{"compound": "TlGaTe2", "space_group": "I4/mcm", "experiment": "Debye temperature = 155 K (TlSe type)", "method": "SCAN", "longitudinal acoustic velocity (vL) [km/s]": 2.53, "shear sound velocity [km/s]": 1.42, "Debye temperature [K]": 147}
{"compound": "amorphous Si0.31Al0.29B0.29La0.11O0.694N0.641", "method": "r²SCAN+rVV10", "remark": "a learned potential made the glass", "longitudinal sound speed cL [km/s]": 6.89, "shear-wave velocity VS [km/s]": 3.81}
{"compound": "tetragonal TlInTe2", "space_group": "No. 140", "experiment": "Debye temperature = 148 K (TlSe type)", "method": "BEEF-vdW", "longitudinal acoustic velocity (vL) [km/s]": 2.24, "shear sound velocity [km/s]": 1.27, "Debye temperature [K]": 126}
{"compound": "amorphous Si76B24 oxynitride with 12% N", "method": "r²SCAN+rVV10", "remark": "a learned potential made the glass; the cells have voids", "longitudinal sound speed cL [km/s]": 6.06, "shear-wave velocity VS [km/s]": 3.57}
{"compound": "iron pyrite (FeS2)", "experiment": "longitudinal speed of sound = 8000 m/s (pyrite, average velocity for the mineral), transverse speed of sound = 5.166 km/s (pyrite), Debye temperature = 645 K (pyrite, calorimetric)", "method": "rVV10", "longitudinal acoustic velocity (vL) [km/s]": 7.97, "shear sound velocity [km/s]": 5.05, "Debye temperature [K]": 688}
{"compound": "amorphous Si0.69B0.31O0.828N0.678", "method": "r²SCAN+rVV10", "remark": "a learned potential made the glass", "longitudinal sound speed cL [km/s]": 7.50, "shear-wave velocity VS [km/s]": 4.39}
{"compound": "amorphous Al38B37Si25 oxide", "method": "r²SCAN+rVV10", "remark": "a learned potential made the glass", "longitudinal sound speed cL [km/s]": 5.58, "shear-wave velocity VS [km/s]": 3.32}
{"compound": "spinel HgCr2Se4", "experiment": "Debye temperature = 540 K (spinel, high temperature range)", "method": "PBE+U", "longitudinal acoustic velocity (vL) [km/s]": 3.76, "shear sound velocity [km/s]": 1.90, "Debye temperature [K]": 219}